We ran r2SCAN on Mg$_2$NiZn$_3$ (space group R-3m) and found that its 450 nm reflectance is 62 %, its 550 nm reflectance is 65 %, its 633 nm reflectance is 61 % and its 650 nm reflectance is 61 %.
When RhIrGa$_2$ (space group P4/mmm) is calculated with r2SCAN, the 450 nm reflectance is 47 %, the 550 nm reflectance is 46 %, the 633 nm reflectance is 47 % and the 650 nm reflectance is 47 %.
When ScAu2Al (space group Fm-3m) is calculated with r2SCAN, the 450 nm reflectance is 40 %, the 550 nm reflectance is 56 %, the 633 nm reflectance is 66 % and the 650 nm reflectance is 68 %.
We ran r2SCAN on Zr$_4$CuC$_2$N (space group R-3m) and found that its 450 nm reflectance is 44 %, its 550 nm reflectance is 50 %, its 633 nm reflectance is 48 % and its 650 nm reflectance is 47 %.
We ran r2SCAN on Au4Zn2Sn3 (space group C2/m) and found that its 450 nm reflectance is 74 %, its 550 nm reflectance is 74 %, its 633 nm reflectance is 76 % and its 650 nm reflectance is 76 %.
When TiRh$_3$Al$_2$ (space group P4/mmm) is calculated with r2SCAN, the 450 nm reflectance is 42 %, the 550 nm reflectance is 40 %, the 633 nm reflectance is 44 % and the 650 nm reflectance is 45 %.
We ran r2SCAN on HfTi$_4$Fe$_5$ (space group P4/mmm) and found that its 450 nm reflectance is 60 %, its 550 nm reflectance is 58 %, its 633 nm reflectance is 59 % and its 650 nm reflectance is 58 %.
When ZrPdCuZn (space group F-43m) is calculated with r2SCAN, the 450 nm reflectance is 39 %, the 550 nm reflectance is 39 %, the 633 nm reflectance is 38 % and the 650 nm reflectance is 42 %.
When SrMgAu$_2$Sn (space group I-4m2) is calculated with r2SCAN, the 450 nm reflectance is 51 %, the 550 nm reflectance is 63 %, the 633 nm reflectance is 62 % and the 650 nm reflectance is 62 %.
When NdMgNi$_4$ (space group F-43m) is calculated with r2SCAN, the 450 nm reflectance is 47 %, the 550 nm reflectance is 55 %, the 633 nm reflectance is 66 % and the 650 nm reflectance is 66 %.
We ran r2SCAN on Y$_2$Pd$_5$Au (space group I4/mmm) and found that its 450 nm reflectance is 58 %, its 550 nm reflectance is 54 %, its 633 nm reflectance is 54 % and its 650 nm reflectance is 54 %.
When Pd$_6$CuZn$_2$ (space group P4$_2$/mnm) is calculated with r2SCAN, the 450 nm reflectance is 56 %, the 550 nm reflectance is 59 %, the 633 nm reflectance is 62 % and the 650 nm reflectance is 62 %.